## tetragonal RuTa2 (I4/mmm, tetragonal)
r2SCAN results
cell volume V (Z = 2): 98.76 Å³

## VHf2TaO8 (Cmm2)
PBEsol results
unit-cell volume (Z = 2): 279.5 Å³
volume per atom: 11.65 Å³